{"compound": "WHgI6", "space_group": "P-1", "method": "r2SCAN+rVV10", "conventional cell volume (48 atoms) [Å³]": 1907, "volume per atom [Å³]": 39.73}
{"compound": "OsHf6Sb2", "space_group": "P-62m", "method": "PBEsol", "conventional cell volume (9 atoms) [Å³]": 185.7}
{"compound": "TaAl3Y2Sr2O12", "space_group": "Pc", "method": "r²SCAN", "conventional cell volume (40 atoms) [Å³]": 442.0}
{"compound": "LiTlZrF6", "space_group": "P312", "method": "HSE06", "conventional cell volume [Å³]": 159.9, "number of formula units Z": 1}
{"compound": "Sb2O3", "space_group": "P-3m1", "method": "PW91", "conventional cell volume (5 atoms) [Å³]": 72.78}
{"compound": "Ag2BaO2", "space_group": "I41/amd", "method": "PET-OMat-S (machine-learned potential)", "conventional cell volume (20 atoms) [Å³]": 386.5}
{"compound": "Ag2MgSiSe2S2", "space_group": "Pc", "method": "r²SCAN", "conventional cell volume [Å³]": 372.0, "number of formula units Z": 2}
{"compound": "Cs6MgS4", "space_group": "P63mc", "method": "r2SCAN+rVV10", "conventional cell volume [Å³]": 814.2, "number of atoms in the cell": 22}
{"compound": "Hf3Ge2", "space_group": "P4/mbm", "method": "r²SCAN", "conventional cell volume [Å³]": 187.4, "number of formula units Z": 2}
{"compound": "La4Ru", "space_group": "I41/amd", "method": "PBEsol", "conventional cell volume [Å³]": 646.2, "number of atoms in the cell": 20}
{"compound": "V2Ti3N5", "space_group": "R-3m", "method": "r²SCAN", "conventional cell volume (hexagonal axes, Z = 3) [Å³]": 275.0}
{"compound": "Fe10Mg2As3P", "space_group": "C2", "method": "PBEsol", "conventional cell volume [Å³]": 404.4, "number of atoms in the cell": 32}
{"compound": "ScGeSbSe4", "space_group": "Cmme", "method": "PBE", "conventional cell volume (28 atoms) [Å³]": 708.9}
{"compound": "Sn2Au2Cu3Ag", "space_group": "Amm2", "method": "PBEsol", "conventional cell volume [Å³]": 261.7, "number of atoms in the cell": 16}
{"compound": "Ni4Co4Fe", "space_group": "I4/mmm", "method": "r²SCAN", "conventional cell volume (18 atoms) [Å³]": 193.0, "volume per atom [Å³]": 10.72}
{"compound": "Bi3In3ZrTe8", "space_group": "R-3m", "method": "PET-OMAD-S (machine-learned potential)", "conventional cell volume (hexagonal axes) [Å³]": 1487, "number of atoms in the cell": 45, "volume per atom [Å³]": 33.05}